A thin (001)-oriented layer of CoTh (thickness of about 8 Å, with substitution of the outermost Co by Ir) was studied in PBEsol, where its mean distance to the nearest neighbour equals 2.715 Å, its height between the outermost atoms equals 6.010 Å and its distance from a replaced site to the nearest atom of the rest of the film equals 2.721 Å.

Within r²SCAN, PtNi6Ge4 [No. 156] (under +1.5% shear between [11-20] and [0001]) is found to have a mean distance to the nearest neighbour of 2.368 Å, a shortest distance from Ni to its first shell of neighbours of 2.269 Å and a longest distance from Ni to its first shell of neighbours of 3.202 Å.

Within r²SCAN, PtBa2As2(010) [No. 12] (8.5 Å thick) is found to have a mean distance to the nearest neighbour of 2.757 Å, a distance between the film's outermost nuclei of 6.878 Å and a shortest distance between two atoms of 2.435 Å.

Within PBEsol, Ga2In3Te3Se2(100) [No. 139] (4.2 Å thick) is found to have a mean distance to the nearest neighbour of 2.676 Å, a distance between the film's outermost nuclei of 2.933 Å and a shortest distance between two atoms of 2.418 Å.

Pd5Ti3 [No. 123] (ε_biax = +3% in the (001) plane, all other strains zero) was studied in r²SCAN, where its mean distance to the nearest neighbour equals 2.711 Å, its shortest distance from Pd to its first shell of neighbours equals 2.665 Å and its longest distance from Pd to its first shell of neighbours equals 3.374 Å.

perovskite KZnF3 [Pm-3m] was studied in r²SCAN, where its mean distance to the nearest neighbour equals 2.193 Å, its lattice constant a equals 4.050 Å and its mean distance from the Zn site to its 6 nearest neighbours equals 2.025 Å. As measured, it has a = 4.06 Å (perovskite, cubic or pseudocubic cell).

Within HSE06, HfAg2BaSe4(001) [No. 23] (12.7 Å thick) is found to have a mean distance to the nearest neighbour of 2.636 Å, a distance between the film's outermost nuclei of 11.50 Å and a shortest distance between two atoms of 2.503 Å.

TcCs2F6 [No. 164] (under +0.75% shear between [1-100] and [0001]) was studied in r²SCAN, where its mean distance to the nearest neighbour equals 2.204 Å, its shortest distance from Tc to its first shell of neighbours equals 1.946 Å and its longest distance from Tc to its first shell of neighbours equals 1.946 Å.

Within r²SCAN, In2PbC [P63/mmc] (on the lattice of In2SnC) is found to have a mean distance to the nearest neighbour of 2.578 Å and a mean distance from the Pb site to its 12 nearest neighbours of 3.368 Å.

Within PBEsol, Al2AuAgS4 [No. 17] (same cell size and shape as AgAuGa2S4) is found to have a mean distance to the nearest neighbour of 2.322 Å and a mean distance from the Al site to its 4 nearest neighbours of 2.273 Å.

Within r²SCAN, Rb3CsTeHI [No. 44] (under +4.5% shear between [100] and [010]) is found to have a mean distance to the nearest neighbour of 3.208 Å, a shortest distance from Te to its first shell of neighbours of 3.608 Å and a longest distance from Te to its first shell of neighbours of 4.076 Å.

Within r²SCAN, HfTiRuN3 [I4mm] (on the lattice of HfTiNbN3) is found to have a mean distance to the nearest neighbour of 2.090 Å and a mean distance from the Ru site to its 6 nearest neighbours of 2.209 Å.

Within r²SCAN, Cu3V2 [No. 139] (same cell size and shape as V2Co3) is found to have a mean distance to the nearest neighbour of 2.499 Å and a mean distance from the Cu site to its 12 nearest neighbours of 2.520 Å.

Y3PdIn5 [P-62m] (+1.5% uniaxial strain along [1-100], other dimensions held) was studied in r²SCAN, where its mean distance to the nearest neighbour equals 2.929 Å, its shortest distance from Y to its first shell of neighbours equals 3.003 Å and its longest distance from Y to its first shell of neighbours equals 3.521 Å.

Rb2CdGeSe4 [I-4] (+4.5% shear strain between [100] and [001]) was studied in HSE06, where its mean distance to the nearest neighbour equals 2.680 Å, its shortest distance from Cd to its first shell of neighbours equals 2.656 Å and its longest distance from Cd to its first shell of neighbours equals 2.673 Å.

Within HSE06, GaInSc2O6 [No. 164] (under uniaxial strain of -3% in the [0001] direction, other dimensions fixed) is found to have a mean distance to the nearest neighbour of 2.042 Å, a shortest distance from O to its first shell of neighbours of 1.946 Å and a longest distance from O to its first shell of neighbours of 2.191 Å.